Compound & Symmetry & System & Functional & Result \\
\hline
Al$_2$Fe$_3$Ti & P4/mmm, No. 123 & -3.6% biaxial (001) strain at constant perpendicular cell length & MN15-L & electronic density of states near the Fermi level (within about 0.2 eV) 0.595 states/eV per atom; near-E$_F$ spin polarization -43.54 %; largest single-site spin moment (m$_{max}$) 2.243 μ_B \\
Ag$_3$Pd$_5$ & Cmmm, No. 65 & - & DFT-HSE06 & electronic density of states near the Fermi level (within about 0.2 eV) 0.478 states/eV per atom \\
GaZn$_3$La$_4$ & R$\bar{3}$m, No. 166 & - & DFT-HSE06 & electronic density of states near the Fermi level (within about 0.2 eV) 0.882 states/eV per atom \\
MnTbSb$_2$ & P4/nmm, No. 129 & (001) biaxial strain, ε = -1.2% & DFT-r2SCAN & electronic density of states near the Fermi level (within about 0.2 eV) 1.002 states/eV per atom; near-E$_F$ spin polarization -44.46 %; largest single-site spin moment (m$_{max}$) 5.990 μ_B; ⟨σ$_∥$⟩ (tension positive) -1.255 GPa \\